DFT results

According to r2SCAN, Mg16PdAl12 (Cm) has a heat of formation of -0.1 eV atom⁻¹.
At the r2SCAN level, InPt4P (P4/mmm) shows a shear elastic modulus of 50.3 GPa, an E of 138 GPa, a Poisson ratio of 0.37, a density ρ of 14.7 g/cc, a bulk modulus −V(∂P/∂V) of 177 GPa and an A_U of 3.2.
At the r2SCAN+rVV10 level, La4SeBr5 (C2/m) shows an occupation n_4p per Br atom of 5.3 and an E_F-referenced center of mass of the occupied Br 4p partial DOS of -5.50 eV.
At the r2SCAN level, Rh2TaTi (P4/mmm) shows an electric field gradient V_zz at Ti of 1.40 ×10²¹ V/m², an asymmetry parameter of the electric field gradient at Ti of 0.00, a Ti NQCC (absolute value) of 8.38 MHz, a Ti NQR frequency ν_NQR (highest line) of 1.80 MHz, an electric field gradient V_zz at Ta of -4.44 ×10²¹ V/m² and an asymmetry parameter of the electric field gradient at Ta of 0.00.
According to HSE06, Cd2MgAs2 (I41/acd) has a computed VBM–CBM gap of 0.8 eV.
At the r2SCAN level, AlGa4Mg2 (I4/mmm) shows an average Bader volume per Mg atom of 6.4 Å³, an average Bader volume per Ga atom of 24.5 Å³ and an average Bader volume per Al atom of 20.0 Å³.
At the r2SCAN level, Ru2Y3Si3 (Cmcm) shows a mean atoms-in-molecules (AIM) charge on Y of 1.63 e, a mean atoms-in-molecules (AIM) charge on Ru of -1.34 e and a mean atoms-in-molecules (AIM) charge on Si of -0.74 e.
According to r2SCAN, ZrScSrN3 (P21/m) has a density ρ of 5.46 g/cc, an E_hull (compound itself excluded from the hull) of 31 meV per atom and a cohesive energy per atom of 6.05 eV atom⁻¹.